At the r²SCAN+rVV10 level, a film of P$\bar{3}$m1 La$_{2}$O$_{3}$(0001) on Fm$\bar{3}$m Cu(111) (remark: this method missed its lab check) shows a static permittivity of the film along the normal of 25.1. At the r²SCAN+rVV10 level, a film of Pnma LaScO$_{3}$(100) on WSe$_{2}$ monolayer (remark: this method missed its lab check) shows a static permittivity of the film along the normal of 27.7. According to r²SCAN+rVV10, a film of P4/nmm LaOF(001) on Fm$\bar{3}$m Au(100) (remark: this method missed its lab check) has a static permittivity of the film along the normal of 10.7.